First-principles data

## ErVO4 in I41/a, at 300 K
r2SCAN meta-GGA results
force from third-order IFCs as % of that from second-order IFCs at classical thermal displacements: 14
percentage share of four-phonon interactions in the scattering of heat-conducting phonons: 3
100 × κ$_C$/(κ$_P$ + κ$_C$): 5

## Ag<sub>2</sub>BeSiTe<sub>4</sub> in #82, temp. 300 K
r2SCAN+rVV10 results
force from third-order IFCs as % of that from second-order IFCs at classical thermal displacements: 21
percentage share of four-phonon interactions in the scattering of heat-conducting phonons: 23
100 × κ$_C$/(κ$_P$ + κ$_C$): 6

## CdSiN$_2$ in I$\bar{4}$2d, at 300 kelvin
r2SCAN meta-GGA results
force from third-order IFCs as % of that from second-order IFCs at classical thermal displacements: 13
percentage share of four-phonon interactions in the scattering of heat-conducting phonons: 5
100 × κ$_C$/(κ$_P$ + κ$_C$): 1

## CrBaAsO$_6$ in P312, at 300 kelvin
r2SCAN+U results
force from third-order IFCs as % of that from second-order IFCs at classical thermal displacements: 13
percentage share of four-phonon interactions in the scattering of heat-conducting phonons: 6
100 × κ$_C$/(κ$_P$ + κ$_C$): 6

## FeCu$_4$Ge$_2$S$_7$ in C2, at 300 kelvin
r2SCAN meta-GGA results
force from third-order IFCs as % of that from second-order IFCs at classical thermal displacements: 21
percentage share of four-phonon interactions in the scattering of heat-conducting phonons: 12

## Al$_4$CdSb$_4$S in R3m, at 300 kelvin
r2SCAN+rVV10 results
force from third-order IFCs as % of that from second-order IFCs at classical thermal displacements: 18
percentage share of four-phonon interactions in the scattering of heat-conducting phonons: 21
100 × κ$_C$/(κ$_P$ + κ$_C$): 0.00

## YOF in P2$_1$/c, at 600 kelvin
r2SCAN meta-GGA results
force from third-order IFCs as % of that from second-order IFCs at classical thermal displacements: 20
percentage share of four-phonon interactions in the scattering of heat-conducting phonons: 19
100 × κ$_C$/(κ$_P$ + κ$_C$): 15

## PrB$_2$O$_4$Cl in P$\bar{1}$, at 300 kelvin
r2SCAN meta-GGA results
force from third-order IFCs as % of that from second-order IFCs at classical thermal displacements: 13
percentage share of four-phonon interactions in the scattering of heat-conducting phonons: 11
100 × κ$_C$/(κ$_P$ + κ$_C$): 7